[r²SCAN+rVV10] In1 S4 Zr2 (P2/m): absorptive part of the interband relative permittivity at 0.5 eV = 3.5, absorptive part of the interband relative permittivity at 0.75 eV = 0.71, absorptive part of the interband relative permittivity at 1 eV = 0.60, absorptive part of the interband relative permittivity at 1.25 eV = 1.3, absorptive part of the interband relative permittivity at 1.5 eV = 2.6, absorptive part of the interband relative permittivity at 2 eV = 3.4
[r²SCAN] Ca2 N4 Na1 Tc1 (Pmn21): first-neighbor distance r(Tc–N) = 1.77 Å, first-neighbor distance r(Ca–N) = 2.26 Å, first-neighbor distance r(Na–N) = 2.29 Å
[r²SCAN] YPdPtAu (Pmmm): volume per atom = 18 Å³ per atom
[HSE] Ta2TeO8 (C2/m): electronic part of the relative permittivity (εel) = 3.49, RI = 1.87, n_max − n_min = 0.203, sub-gap reflectivity R = 0.092, electronic contribution to the polarizability = 17.4 Å³ per formula unit
[r²SCAN] Fe3 Ge1 Po2 (P63/mmc): heat of formation = 0.0 eV atom⁻¹
[r²SCAN] Cr3 Mn3 S8 (R-3m): EFG Vzz (Cr) = -0.83 ×10²¹ V/m², ηQ(Cr) = 0.63, Cr quadrupolar coupling magnitude = 3.02 MHz, highest nuclear quadrupole resonance frequency of chromium = 1.61 MHz
[r²SCAN] Ir3 Ni1 Rh2 (C2/c): density of states at the Fermi level = 1.16 per eV per atom
[r²SCAN + spin-orbit coupling] Fe1 Mo2 Ni3 (P63/mmc): Mo orbital magnetic moment (spin quantization axis along c) = -0.017 Bohr magnetons, Ni orbital magnetic moment (spin quantization axis along c) = 0.038 Bohr magnetons, μ_orb of Mo (spins ∥ a) = -0.009 Bohr magnetons, μ_orb of Ni (spins ∥ a) = 0.038 Bohr magnetons